Calculations on BaSr2GeI2 (C2/m) with r²SCAN+rVV10 yield a shear modulus of 13 GPa and a Young's modulus of 33 GPa.